DFT results

DFT (PBEsol) gives fergusonite YNbO4 (+2.25% strain along [001], no Poisson relaxation) (remark: doubtful) a m_e* of 1.29 m₀.
WC predicts that wurtzite AlN (space group P63mc) has a m_e* of 0.30 m₀.
r2SCAN+rVV10 predicts that Li(H2Se)(SeH) (space group C2/m) has a m_e* of 0.47 m₀.
DFT (PBEsol) predicts that β-NaN3 has a m_e* of 1.48 m₀.
DFT (PBE) predicts that SrMg2N2 (space group P-3m1) has a m_e* of 0.20 m₀.
DFT (r2SCAN) predicts that MoTe2 (space group P6_3/mmc) has a m_e* of 0.44 m₀.
PBE+rVV10L predicts that cubic GaP (+0.75% equibiaxial strain in (001)) (remark: doubtful: the k-points may have missed a band edge, or a crossing of bands) has a m_e* of 0.34 m₀. Experiment gives unstrained GaP (F-43m) an electron mass of 0.35 m_e (298 K).
DFT (PBEsol) gives Sn2SiGeO8 (space group Immm) a m_e* of 0.23 m₀.
DFT (LDA) predicts that TiNiSi (space group F-43m) (+1.2% uniaxial strain along [001]) (remark: doubtful) has a m_e* of 0.88 m₀.
DFT (PBEsol) gives Ti2Si3C5 (space group R3m) (+2.4% equibiaxial strain in (0001)) a m_e* of 0.72 m₀.
DFT (PBEsol) gives ScAlN2 (space group R-3m) a m_e* of 0.35 m₀.
DFT (PBEsol) gives zinc blende ZnO (at 15 GPa) a m_e* of 0.14 m₀. Experiment gives ZnO (wurtzite, P63mc) at ambient pressure an electron mass of 0.28 m_e (isotropic).
WC predicts that half-Heusler LuNiSb (space group F-43m) (remark: doubtful: the gap is so narrow that the bands may be inverted) has a m_e* of 0.69 m₀.
DFT (r2SCAN) gives half-Heusler HfPtGe a m_e* of 1.00 m₀.
SCAN predicts that Ti2GeO6 (space group C2) (remark: doubtful) has a m_e* of 1.91 m₀.
DFT (LDA) predicts that MgZnO2 (space group P3m1) has a m_e* of 0.25 m₀.